First-principles data

[r²SCAN] CaCrAl11 (C2/m): magnitude of CQ(Cr) = 4.62 MHz, highest ν_NQR(Cr) = 2.36 MHz
[r²SCAN shifted to the HSE06 gap] yttrium metaphosphate (Cc, monoclinic): refractive index n (λ → ∞) = 1.55, electronic contribution to the dielectric constant = 2.40, refractive index at a wavelength of 589 nm = 1.56, zero-frequency electronic birefringence Δn(0) = 0.014, birefringence value (Δn) at λ = 589 nm = 0.015, Abbe number (νd) = 76
[r²SCAN] SrHg3Ga (I4mm, tetragonal): lowest zone-centre optic mode frequency (negative when imaginary) = 23.14 1/cm
[r²SCAN+U+rVV10] RbScVBr6 (P-31c): n-type DOS effective mass = 10 m₀, CB effective density of states at 300 K = 8.4e+20 cm⁻³, energy of the next same-spin conduction band above the lowest conduction band = 0.00 eV, absolute energy difference between the majority- and minority-spin conduction band edges = 0.03 eV, mh = 50 m₀, valence-band density-of-states effective mass = 16 m₀
[rev-vdW-DF2] NbIr3 (Pm-3m, cubic), +3% uniaxial strain along [110]: density of electronic states g(E) within roughly 0.2 eV on either side of the Fermi level = 0.432 states/eV per atom, average electron speed at the Fermi level = 5.801 10⁵ m/s, E(ε) − E(0) = 20.32 meV atom⁻¹, longitudinal stress in uniaxial tension (+) or compression (−) = 13.96 GPa
[r²SCAN] Cu8ZnGe2 (Immm, orthorhombic): ε′(633 nm) = -14, Im(ε) at 633 nm = 7.9
[PBEsol] Cu2TlAlSeS3 (P1, triclinic): average volume per atom = 21 Å^3/atom
[r²SCAN] ZrNb2V9 (R-3m, rhombohedral): worst-axis ρ0λ = 27.4 ×10⁻¹⁶ Ω m²
[r²SCAN] MnBe12 (I4/mmm, tetragonal): relative change in magnetic moment per unit volumetric strain, (dM/M)/(dV/V) = 1.57, bulk modulus (K) = 116 GPa
[r²SCAN] Pt2SnGe (Pmmn, orthorhombic): stiffness coefficient c11 = 201 GPa, stiffness coefficient c12 = 95.9 GPa, stiffness coefficient c13 = 138 GPa, stiffness coefficient c22 = 341 GPa, stiffness coefficient c23 = 100 GPa, stiffness coefficient c33 = 194 GPa
[HSE06] GaSn16(BF4)7F28 (Cm): theoretical band gap Eg = 5.0 eV
[PET-OMat-S (machine-learned potential)] dicobalt silicide (Fm-3m, cubic), +2% biaxial strain in the (001) plane, other dimensions held: lowest zone-centre optic mode frequency (negative when imaginary) = 214.2 1/cm
[r²SCAN] LiPa8S17 (C2/m, monoclinic): total spin mag. moment incl. SO coupling = 6.21 μB per formula unit
[r²SCAN] La6MgAg (I4/mmm, tetragonal): average volume per atom = 34 Å^3/atom
[LDA] Mn3Ga2Al (Cmmm, orthorhombic) (remark: doubtful: it includes the strain energy of another functional's geometry): ΔHf = 0.0 eV/atom
[r²SCAN] La2IrGa2 (C2/m): stiffness coefficient c46 = -8.1 GPa
[r²SCAN] WOS (P4/nmm, tetragonal): density of electronic states g(E) within roughly 0.2 eV on either side of the Fermi level = 0.449 states/eV per atom, Voigt–Reuss–Hill shear modulus = 22.74 GPa, VRH Young's modulus = 61.16 GPa, elastic stiffness coefficient c11 = 236.0 GPa, elastic stiffness coefficient c12 = 149.7 GPa, elastic stiffness coefficient c13 = 12.22 GPa
[rVV10] (111) Sr2RuH6 surface (Fm-3m, cubic), 13.0 Å film (remark: doubtful: it includes the strain energy of another functional's geometry): E_surf = 0.6 J/m2
[PBEsol] La2Ir2Ni (Immm, orthorhombic), +4.5% biaxial strain in the (001) plane, other dimensions held: lowest zone-centre optic mode frequency (negative when imaginary) = 53.11 1/cm
[HSE06] Sc3IBr7 (Cm, monoclinic): theoretical Eg (one spin channel) = 3.88 eV
[EAM (force field)] TaCo2 (Fd-3m, cubic), +1.5% biaxial strain in the (001) plane: E(ε) − E(0) = 4.258 meV atom⁻¹, avg. in-plane stress (+ = tension) = 3.416 GPa
[r²SCAN] Y2NbRh5Ga2 (P4/mbm, tetragonal): Im ε_inter at ħω = 0.5 eV = 65, Im ε_inter at ħω = 0.75 eV = 43, Im ε_inter at ħω = 1 eV = 32, Im ε_inter at ħω = 1.25 eV = 24, Im ε_inter at ħω = 1.5 eV = 23, Im ε_inter at ħω = 2 eV = 18
[r²SCAN] BiPdTeO6 (P-31c, trigonal): zz component of the Bi electric-field-gradient tensor in its principal axis system = 10.4 ×10²¹ V/m², electric field gradient asymmetry η at the bismuth nucleus = 1, magnitude of CQ(Bi) = 106 MHz, highest ν_NQR(Bi) = 16.2 MHz, zz component of the Te electric-field-gradient tensor in its principal axis system = -3.87 ×10²¹ V/m², electric field gradient asymmetry η at the tellurium nucleus = 0.89
[r²SCAN] Fe3PtSb8 (P2/m, monoclinic): mass density = 8.52 g/cm³